Computed values

Compound & Space group & Functional & Result & lab value \\
\hline
FeVO$_{4}$·H$_{2}$O & No. 2 & r2SCAN+U & mass per unit volume 3.28 g/cm³; energy above the lowest-energy combination of other phases -6 meV/atom & density 3.28 g/cm³ (schubnelite) \\
InPt$_{2}$Zr$_{2}$Sb & No. 122 & r2SCAN & In 5p electron count per atom (filled states) 2.5; band center ε_5p − E$_{VBM}$ of occupied In states -2.12 eV; Sb 5s electron count per atom (filled states) 1.6; band center ε_5s − E$_{VBM}$ of occupied Sb states -10.04 eV; Sb 5p electron count per atom (filled states) 3.6; band center ε_5p − E$_{VBM}$ of occupied Sb states -3.51 eV & - \\